Computed values

intermetallic ZrRh4Zn2Al (P4/mmm, No. 123) by r²SCAN (remark: metallic, and in good metals electrons carry most of the heat) => κel at room temperature from the Wiedemann–Franz relation 84 W m-1 K-1, ratio of bulk to shear moduli (K/G) 2.28, speed of longitudinal sound waves 5.71 km s⁻¹, transverse sound velocity 3.01 km s⁻¹, average acoustic velocity 3.36 km s⁻¹, θD 413 K, minimum lattice thermal conductivity κ_min 1.1 W m-1 K-1
MgZnIn (F-43m) by r²SCAN (remark: metallic, and in good metals electrons carry most of the heat) => κel at room temperature from the Wiedemann–Franz relation 120 W m-1 K-1, ratio of bulk to shear moduli (K/G) 1.76, speed of longitudinal sound waves 4.24 km s⁻¹, transverse sound velocity 2.41 km s⁻¹, average acoustic velocity 2.68 km s⁻¹, θD 287 K, minimum lattice thermal conductivity κ_min 0.65 W m-1 K-1
Er3Cu4Si4 (Immm) by r²SCAN (remark: metallic, and in good metals electrons carry most of the heat) => κel at room temperature from the Wiedemann–Franz relation 37 W m-1 K-1, ratio of bulk to shear moduli (K/G) 1.37, speed of longitudinal sound waves 5.40 km s⁻¹, transverse sound velocity 3.28 km s⁻¹, average acoustic velocity 3.63 km s⁻¹, θD 426 K, minimum lattice thermal conductivity κ_min 1.0 W m-1 K-1
alpha-Pd3Mg by r²SCAN (remark: metallic, and in good metals electrons carry most of the heat) => κel at room temperature from the Wiedemann–Franz relation 42 W m-1 K-1, ratio of bulk to shear moduli (K/G) 3.34, speed of longitudinal sound waves 4.63 km s⁻¹, transverse sound velocity 2.14 km s⁻¹, average acoustic velocity 2.41 km s⁻¹, θD 290 K, minimum lattice thermal conductivity κ_min 0.81 W m-1 K-1
In2Ti5N3 (indium titanium nitride) (R-3m, No. 166) by r²SCAN (remark: metallic, and in good metals electrons carry most of the heat) => κel at room temperature from the Wiedemann–Franz relation 12 W m-1 K-1, ratio of bulk to shear moduli (K/G) 1.54, speed of longitudinal sound waves 6.97 km s⁻¹, transverse sound velocity 4.11 km s⁻¹, average acoustic velocity 4.56 km s⁻¹, θD 572 K, minimum lattice thermal conductivity κ_min 1.5 W m-1 K-1
γ''-NbNi3 (I4/mmm), at 300 K by r²SCAN (remark: metallic, and in good metals electrons carry most of the heat; the lattice part leaves out scattering by electrons, so may be too high) => κel at room temperature from the Wiedemann–Franz relation 66 W m-1 K-1, κ_lat (a axis) 22 W m-1 K-1, κph ∥ b 22 W m-1 K-1, κph ∥ c 21 W m-1 K-1
ordered W0.5Mo0.5Rh (I4/mmm, No. 139) by r²SCAN (remark: metallic, and in good metals electrons carry most of the heat) => κel at room temperature from the Wiedemann–Franz relation 100 W m-1 K-1, ratio of bulk to shear moduli (K/G) 1.89, speed of longitudinal sound waves 6.12 km s⁻¹, transverse sound velocity 3.41 km s⁻¹, average acoustic velocity 3.80 km s⁻¹, θD 463 K, minimum lattice thermal conductivity κ_min 1.2 W m-1 K-1
TiNiPdAu (I-4m2) by r²SCAN (remark: metallic, and in good metals electrons carry most of the heat) => κel at room temperature from the Wiedemann–Franz relation 66 W m-1 K-1, ratio of bulk to shear moduli (K/G) 2.77, speed of longitudinal sound waves 4.91 km s⁻¹, transverse sound velocity 2.42 km s⁻¹, average acoustic velocity 2.72 km s⁻¹, θD 333 K, minimum lattice thermal conductivity κ_min 0.92 W m-1 K-1